First-principles data

Task: estimate the r2SCAN meta-GGA result for V3Al [Pm-3n].
Answer: nearest neighbours (V–V) 2.42 Å and nearest neighbours (V–Al) 2.71 Å

Q: What does r2SCAN+rVV10 give for the orthorhombic CrB(010)/monoclinic As2Se3(010) interface (remark: this method failed a lab check: work of separation)?
A: The work of separation is 1.99 J/m².

Q: What does r2SCAN meta-GGA give for Rh3Sb2Te2 [P21/c]?
A: The nearest neighbours (Rh–Sb) is 2.54 Å and the nearest neighbours (Rh–Te) is 2.68 Å.

Q: What does r2SCAN+rVV10 give for K3TlTe4 [Immm]?
A: The states at Fermi level with spin-orbit coupling is 0.16 per eV per atom.

Task: estimate the r2SCAN meta-GGA result for the barium bismuth tantalum oxide BaBiTaO6 [P-31c, No. 163].
Answer: electron effective mass 0.65 m_e

Q: What does r2SCAN+U give for the tantalum molybdenum oxide TaMo2O6 [P4_2nm, No. 102] (remark: has imaginary modes)?
A: The most imaginary phonon frequency is -207 cm-1 and the highest phonon frequency is 808 cm-1.

Task: estimate the r2SCAN+rVV10 result for YMgSi2Te6 [R3, No. 146].
Answer: volume 31 Å³/atom

Q: What does r2SCAN meta-GGA give for intermetallic Y3MnNi8 [R3m, No. 160]?
A: The shear modulus is 52.8 GPa, the Young's modulus is 140 GPa, the Poisson ratio is 0.33, the density is 7.63 g/cm³, the hydrostatic bulk modulus is 134 GPa and the universal anisotropy index is 0.16.

Q: What does r2SCAN+U give for the cesium chromium fluoride Cs3CrF7 [Pbam, No. 55]?
A: The bulk over shear modulus is 2.83, the longitudinal sound speed is 2.94 km/s, the transverse sound speed is 1.44 km/s, the mean sound speed is 1.62 km/s, the Debye temperature is 178 K and the minimum lattice thermal conductivity is 0.44 W/(m K).

Q: What does GGA-PBEsol give for the titanium niobium telluride Ti2NbTe4 [C2/m, No. 12]?
A: The calculated band gap is 0.0 eV.

Q: What does r2SCAN meta-GGA give for the nickel telluride Ni3Te4 [C2/m, No. 12]?
A: The colour CIELAB (L*) is 82, the colour CIELAB (a*) is 1, the colour CIELAB (b*) is 14 and the colour CIELAB (C*) is 14.

Q: What does r2SCAN meta-GGA give for the scandium nitride Sc3N2 [P-3m1, No. 164] (+0.5% biaxial strain in the (0001) plane)?
A: The lowest optical phonon at the zone centre (negative if imaginary) is 150.8 cm⁻¹.